First-principles data

formula & symmetry & case & theory & remark & result \\
\hline
Y12Co6Ag & Im-3 & - & r²SCAN & - & number of interstitial electrons per formula unit 1.44 \\
Zr3AuAl3 & Cmcm & - & r²SCAN & - & G 62.0 GPa; elastic modulus 159 GPa; Poisson's ratio 0.28; volumetric mass density 6.80 g cm⁻³; modulus of hydrostatic compression 121 GPa; universal anisotropy factor A_U 2.1 \\
alpha′-NaV2O5 & - & - & r2SCAN+U shifted to the HSE06 gap & - & refractive index for 589 nm light polarised parallel to the a-axis 2.24; refractive index n_b at 589 nm 0.00; index of refraction for c-polarized light (589 nm) 2.26 \\
AlAsS3Se & P1 & - & GGA-PBEsol & - & total (electronic + ionic) dielectric constant 10 \\
Cs2B12H12 & Fm-3 & - & r²SCAN & - & self-trapped hole (STH) binding energy 0.74 eV; self-trapped hole (STH) level above E_v 1.75 eV \\
amorphous Hf30Zr25Ti23Al22 oxide & - & - & r2SCAN+rVV10 & a learned potential made the glass & gravimetric density 5.984 g cm⁻³; Young's modulus E 133.795 GPa; average cation CN 5.851; average bond length 2.024 Å; energy of formation from the elements -3.495 eV per atom \\
ZrTa2C & Cmmm & (001) biaxial strain, ε = +1% & HISS & - & lowest zone-center optical phonon frequency (negative if imaginary) 128.8 cm-1 \\
SrCu2Ag3 & P6/mmm & - & r²SCAN & - & interband contribution to ε_2 at 3 eV 4.4; interband contribution to ε_2 at 5 eV 3.2 \\
GaVO4 (gallium vanadate) & Cmcm & - & N12 & - & formation energy per atom -2.1 eV per atom \\
LaPt3Al2 & P6/mmm & - & PBEsol+SOC & - & calculated bandgap 0.0 eV \\
HfPt5Sb & P4/mmm & - & r²SCAN & - & unscreened Drude ħω_p 3.26 eV; α_s (opaque sample) 42 %; fraction of daylight transmitted by a 10-nm-thick film 11 %; average interband contribution to Im(ε) in the 800–2500 nm range 37 \\
C28H14S2 & P-1 & - & LDA & - & directionally averaged hole effective mass (harmonic mean) 2.336 m0 \\
BaMg2(AsO4)2 & R-3 & - & r²SCAN & without LO-TO splitting & highest phonon wavenumber at q = 0 (without LO–TO splitting) 908 cm-1 \\
Fe2MnAl & Immm & - & r²SCAN & - & bulk resistivity times mean free path along the axis where the product is largest 60.1 ×10⁻¹⁶ Ω m² \\
Ra2CeNbO6 & C2/m & - & r2SCAN+U & - & μ_Ce 0.93 μ_B \\
ScZrCoZn & F-43m & - & r²SCAN & - & average Bader charge of Sc 1.47 e; average Bader charge of Zr 1.22 e; average Bader charge of Co -1.48 e; average Bader charge of Zn -1.21 e \\